Crystal & Space group & Method & Result & experiment \\
\hline
CN$_{2}$Zr$_{3}$ & #164 & r2SCAN & ħω_p 7.1 eV; rms Fermi velocity 0.91 ×10⁶ m/s; density of states at the Fermi level for both spins 0.30 per eV per atom; λ$_{ep}$ 0.66; transport EPC parameter 0.83; median phonon energy weighted by α_tr²F(ω)/ω 28 meV & - \\
CSc$_{3}$Sn & #221 & PBEsol + SOC & ħω_p 3.0 eV; rms Fermi velocity 0.35 ×10⁶ m/s; density of states at the Fermi level for both spins 0.51 per eV per atom; λ$_{ep}$ 0.17; transport EPC parameter 0.20; median phonon energy weighted by α_tr²F(ω)/ω 27 meV & - \\
Ni$_{2}$P$_{2}$Sr & #139 & r2SCAN & ħω_p 4.9 eV; rms Fermi velocity 0.52 ×10⁶ m/s; logarithmic average phonon frequency ω$_{log}$ 16 meV; root-mean-square phonon energy ħω_2 weighted by electron–phonon coupling 21 meV; λ⟨ω²⟩ 280 meV²; phonon energy at which the cumulative electron-phonon coupling λ(ω) reaches half its total 14 meV & - \\
LaPd & #63 & r2SCAN & ħω_p,a 4.8 eV; ω$_{p}$ (E ∥ b) 4.2 eV; plasma frequency ω$_{p}$ along c 5.5 eV & - \\
alpha-BW & - & r2SCAN & ħω_p 5.9 eV; rms Fermi velocity 0.70 ×10⁶ m/s; density of states at the Fermi level for both spins 0.28 per eV per atom; λ$_{ep}$ 0.47; transport EPC parameter 0.51; median phonon energy weighted by α_tr²F(ω)/ω 20 meV & - \\
AlHfRh$_{4}$Zn$_{2}$ & #123 & r2SCAN & ħω_p 4.0 eV; rms Fermi velocity 0.61 ×10⁶ m/s; logarithmic average phonon frequency ω$_{log}$ 17 meV; root-mean-square phonon energy ħω_2 weighted by electron–phonon coupling 20 meV; λ⟨ω²⟩ 45 meV²; phonon energy at which the cumulative electron-phonon coupling λ(ω) reaches half its total 18 meV & - \\
TaV$_{4}$W & #216 & r2SCAN & ħω_p 3.4 eV; rms Fermi velocity 0.55 ×10⁶ m/s; density of states at the Fermi level for both spins 0.21 per eV per atom; λ$_{ep}$ 0.11; transport EPC parameter 0.13; median phonon energy weighted by α_tr²F(ω)/ω 32 meV & - \\
InLaPd$_{2}$ & #194 & r2SCAN & ħω_p 4.8 eV; rms Fermi velocity 0.62 ×10⁶ m/s; density of states at the Fermi level for both spins 0.50 per eV per atom; λ$_{ep}$ 0.39; transport EPC parameter 0.40; median phonon energy weighted by α_tr²F(ω)/ω 9.7 meV & - \\
HfZrC2 & P4/mmm & r2SCAN & ħω_p 3.3 eV; rms Fermi velocity 0.67 ×10⁶ m/s; density of states at the Fermi level for both spins 0.12 per eV per atom; λ$_{ep}$ 0.19; transport EPC parameter 0.21; median phonon energy weighted by α_tr²F(ω)/ω 56 meV & - \\
As$_{4}$BaCu$_{8}$ & #87 & PBEsol & ħω_p 3.4 eV; rms Fermi velocity 0.46 ×10⁶ m/s; density of states at the Fermi level for both spins 0.33 per eV per atom; λ$_{ep}$ 0.33; transport EPC parameter 0.34; median phonon energy weighted by α_tr²F(ω)/ω 13 meV & - \\
CSZr$_{2}$ MAX phase & - & r2SCAN & ħω_p 3.3 eV; rms Fermi velocity 0.62 ×10⁶ m/s; logarithmic average phonon frequency ω$_{log}$ 30 meV; root-mean-square phonon energy ħω_2 weighted by electron–phonon coupling 39 meV; λ⟨ω²⟩ 240 meV²; phonon energy at which the cumulative electron-phonon coupling λ(ω) reaches half its total 28 meV & - \\
CaNb$_{2}$Ru$_{3}$ & #123 & r2SCAN & ħω_p 2.4 eV; rms Fermi velocity 0.34 ×10⁶ m/s; density of states at the Fermi level for both spins 0.32 per eV per atom; λ$_{ep}$ 0.22; transport EPC parameter 0.20; median phonon energy weighted by α_tr²F(ω)/ω 19 meV & - \\
Y3Ru4Si12 & Cmce & PBEsol & ħω_p,a 1.8 eV; ω$_{p}$ (E ∥ b) 2.0 eV; plasma frequency ω$_{p}$ along c 2.0 eV & - \\
hexagonal AlPdY & - & r2SCAN & ħω_p 4.3 eV; rms Fermi velocity 0.45 ×10⁶ m/s; density of states at the Fermi level for both spins 0.68 per eV per atom; λ$_{ep}$ 0.51; transport EPC parameter 0.56; median phonon energy weighted by α_tr²F(ω)/ω 14 meV & - \\
CaAg & Cmcm & r2SCAN & ħω_p 5.1 eV; rms Fermi velocity 0.62 ×10⁶ m/s; density of states at the Fermi level for both spins 0.68 per eV per atom; λ$_{ep}$ 0.27; transport EPC parameter 0.25; median phonon energy weighted by α_tr²F(ω)/ω 9.1 meV & - \\
GaNi$_{4}$Sc$_{5}$ & #123 & r2SCAN & ħω_p 5.2 eV; rms Fermi velocity 0.52 ×10⁶ m/s; density of states at the Fermi level for both spins 0.63 per eV per atom; λ$_{ep}$ 0.35; transport EPC parameter 0.40; median phonon energy weighted by α_tr²F(ω)/ω 12 meV & - \\
PtSc$_{2}$ & #62 & PBEsol + SOC & ħω_p 1.8 eV; rms Fermi velocity 0.15 ×10⁶ m/s; density of states at the Fermi level for both spins 1.15 per eV per atom; λ$_{ep}$ 0.50; transport EPC parameter 0.50; median phonon energy weighted by α_tr²F(ω)/ω 12 meV & - \\
BaSrPdAg & Amm2 & r2SCAN & ħω_p 3.5 eV; rms Fermi velocity 0.58 ×10⁶ m/s; logarithmic average phonon frequency ω$_{log}$ 7.9 meV; root-mean-square phonon energy ħω_2 weighted by electron–phonon coupling 9.0 meV; λ⟨ω²⟩ 15 meV²; phonon energy at which the cumulative electron-phonon coupling λ(ω) reaches half its total 7.8 meV & - \\
ThCo & Cmcm & PBEsol + SOC & ħω_p 5.0 eV; rms Fermi velocity 0.52 ×10⁶ m/s; density of states at the Fermi level for both spins 0.69 per eV per atom; λ$_{ep}$ 0.41; transport EPC parameter 0.40; median phonon energy weighted by α_tr²F(ω)/ω 11 meV & - \\
Sc4GeTe3 & Cmmm & PBEsol + SOC & ħω_p,a 3.2 eV; ω$_{p}$ (E ∥ b) 3.3 eV; plasma frequency ω$_{p}$ along c 3.7 eV & - \\
L21 InPd$_{2}$Y & - & r2SCAN & ħω_p 5.9 eV; rms Fermi velocity 0.73 ×10⁶ m/s; density of states at the Fermi level for both spins 0.48 per eV per atom; λ$_{ep}$ 0.62; transport EPC parameter 0.69; median phonon energy weighted by α_tr²F(ω)/ω 6.3 meV & - \\
NdPdGe2 & Cmcm & r2SCAN & ħω_p,a 5.2 eV; ω$_{p}$ (E ∥ b) 3.3 eV; plasma frequency ω$_{p}$ along c 5.0 eV & - \\
LaPbPd & #189 & r2SCAN & ħω_p 2.2 eV; rms Fermi velocity 0.39 ×10⁶ m/s; logarithmic average phonon frequency ω$_{log}$ 9.0 meV; root-mean-square phonon energy ħω_2 weighted by electron–phonon coupling 10 meV; λ⟨ω²⟩ 20 meV²; phonon energy at which the cumulative electron-phonon coupling λ(ω) reaches half its total 9.0 meV & - \\
CuGeAsTe & R3m & r2SCAN & ħω_p,a 2.7 eV; plasma frequency ω$_{p}$ along c 2.3 eV & - \\
η-Mn$_{3}$N$_{2}$ & #139 & PBEsol & plasma frequency per spin channel 2.9 eV; single-spin density of states at the Fermi energy 0.28 per eV per atom; λ$_{e}$-ph (spin-up and spin-down carriers, each) 1.15; transport electron-phonon coupling constant for each spin channel 1.18 & - \\
Sc3Rh5B2 & P4/mbm & r2SCAN & ħω_p,a 2.8 eV; plasma frequency ω$_{p}$ along c 5.1 eV & - \\
BaPtSi & #198 & r2SCAN & ħω_p 2.5 eV; rms Fermi velocity 0.53 ×10⁶ m/s; logarithmic average phonon frequency ω$_{log}$ 16 meV; root-mean-square phonon energy ħω_2 weighted by electron–phonon coupling 24 meV; λ⟨ω²⟩ 94 meV²; phonon energy at which the cumulative electron-phonon coupling λ(ω) reaches half its total 14 meV & - \\
Mn5Si3-type Si$_{3}$Y$_{5}$ & - & r2SCAN & ħω_p,a 1.7 eV; plasma frequency ω$_{p}$ along c 1.7 eV & - \\
AlGaTiZn & #47 & r2SCAN & ħω_p 5.2 eV; rms Fermi velocity 0.74 ×10⁶ m/s; density of states at the Fermi level for both spins 0.28 per eV per atom; λ$_{ep}$ 0.16; transport EPC parameter 0.19; median phonon energy weighted by α_tr²F(ω)/ω 28 meV & - \\
pyrite-type SiP2 & Pa-3 & r2SCAN & ħω_p 2.8 eV; rms Fermi velocity 0.62 ×10⁶ m/s; density of states at the Fermi level for both spins 0.12 per eV per atom; λ$_{ep}$ 0.16; transport EPC parameter 0.17; median phonon energy weighted by α_tr²F(ω)/ω 34 meV & - \\
face-centered cubic Ir & - & PBEsol + SOC & ħω_p 10.1 eV; rms Fermi velocity 0.78 ×10⁶ m/s; density of states at the Fermi level for both spins 0.89 per eV per atom; λ$_{ep}$ 0.40; transport EPC parameter 0.45; median phonon energy weighted by α_tr²F(ω)/ω 19 meV & electron–phonon coupling constant = 0.35 (fcc) \\
Ga$_{2}$LaRh$_{2}$ & #129 & r2SCAN & ħω_p,a 4.3 eV; plasma frequency ω$_{p}$ along c 2.7 eV & - \\